DFT results

## amorphous La$_2$O$_3$-PbO (33.3 mol% La$_2$O$_3$, balance PbO)
r2SCAN+rVV10 results
remark: a learned potential made the glass; the cells have voids
density: 7.10 g/cm³